{"compound": "YCuGe2", "space_group": "P21/m", "method": "DFT-r2SCAN", "bulk modulus [GPa]": 94}
{"compound": "SrIrSiO6", "space_group": "P312", "method": "DFT-r2SCAN", "energy above hull [meV/atom]": 76, "cohesive energy [eV/atom]": 5.46, "density [g/cm³]": 5.85, "formation energy with spin-orbit coupling [eV/atom]": -2.070}
{"compound": "Ga₆InAs₅Sb₂", "space_group": "Imm2", "method": "PET-OMat-S (machine-learned potential)", "lowest optical phonon at the zone centre (negative if imaginary) [cm⁻¹]": 34.34}
{"compound": "BeCN₂(110) slab", "space_group": "I4̄2d", "system": "N-terminated, with BeC beneath", "method": "DFT-r2SCAN", "filled surface states above valence top [eV]": 0.29, "tensile surface stress averaged over directions [N/m]": 0.4}